DFT results

With r2SCAN with HSE06 band edges, we obtain for N on S's site in Cu2SnS3 in Cc (site 4a at 0.37 0.09 0.12, in the growth that favours it most) (remark: further charges may be stable) a formation energy E_f of the defect with charge -1 for a Fermi level at the top of the valence band of 2.44 eV.

Calculations on Rb2K2V2O7 in C2/m with r²SCAN yield an EFG Vzz (Rb) of -2.81 ×10²¹ V/m², a ηQ(Rb) of 0.61, an abs(CQ) for Rb of 9.08 MHz, a highest Rb NQR frequency of 4.81 MHz, an EFG Vzz (V) of 4.21 ×10²¹ V/m² and a ηQ(V) of 0.33.

With r²SCAN, we obtain for Y4CoPt in C2/c a modulus of the Y atomic spin moment with SO coupling of 0.15 Bohr magnetons and a modulus of the Co atomic spin moment with SO coupling of 1.14 Bohr magnetons.

With SCAN, we obtain for Hf₂ZnN in R-3m an electronic DOS in a window of about ±0.4 eV centered on the Fermi energy of 0.370 states/eV per atom.

Calculations on monoclinic samarium oxymolybdate with r2SCANh (remark: 4f moments left out) yield a magnetic moment of 0.0 μB per atom.

Calculations on Tl₆SeS₂ in P31m (start: r²SCAN) with GW (G₀W₀@r2SCAN) yield a computed band-gap energy of 1.5 eV.

With r2SCAN+U, we obtain for Sr3BiMn2Ti2O12 in C2/m a distance to the convex hull of 45 meV/atom, a density of 6.18 g/cc and an E_form (SOC) of -2.726 eV/atom.

With r²SCAN, we obtain for Ca₈Au₂Bi in C2/m a CIELAB lightness L* of 79, a redness (a*) of 1, a CIELAB b* of 9 and a chroma (C*ab) of 9.

Calculations on C₁₈H₁₀Br₂N₂O₄ in P2₁/c with r2SCAN+rVV10 shifted to the HSE06 gap yield a nb(589 nm) of 1.99, a principal refractive index at 589 nm (30° from a) of 2.23 and a n (λ = 589 nm, E at 53° to c) of 2.55.

With r2SCAN+rVV10, we obtain for RbLiTlSe₂ in C2/m a formation energy of -0.9 eV/atom.

Calculations on Cd₅ZnSeS₃Te₂ in Cm with rev-vdW-DF2 yield a formation energy of -0.6 eV/atom.

Calculations on AgPu₂S₄ in Fd-3m with r2SCAN+rVV10 yield a real part of the dielectric function at 633 nm of 7.4 and an imaginary relative permittivity (2nk) at 633 nm of 3.6.

Calculations on Sb₃₇Te₅₅Se₈ glass with r2SCAN+rVV10 (remark: a learned potential made the glass; its conductivities tend to be high) yield a glass-limit thermal conductivity at 300 K from Cahill's formula of 0.24 W/m·K, a Cahill-Pohl lower limit to the thermal conductivity at high T of 0.24 W/m·K, a longitudinal speed of sound of 2.23 km s⁻¹ and a transverse sound velocity of 1.17 km s⁻¹.

Calculations on Ca diffusing interstitially in dicopper oxide (Cu₂O) in Pn-3m (cuprite, +2 charge state) with HSE06 yield a ΔEm for 3D migration of 0.06 eV.

Calculations on Cs₃SbSe₄ in Pnma with r2SCAN+rVV10 yield an energy spacing of the two uppermost valence bands of 0.00 eV.

Calculations on C₁₀H₁₀Cl₂N₆O₂Zn in P2₁/m with r2SCAN+rVV10 yield a per-atom electron population of the occupied N(2p) states of 3.7, a nitrogen 2p band centre (filled states only, valence band top at zero) of -4.55 eV, a per-atom electron population of the occupied H(1s) states of 0.6, a hydrogen 1s band centre (filled states only, valence band top at zero) of -6.36 eV, a per-atom electron population of the occupied Cl(3p) states of 5.7 and a chlorine 3p band centre (filled states only, valence band top at zero) of -0.74 eV.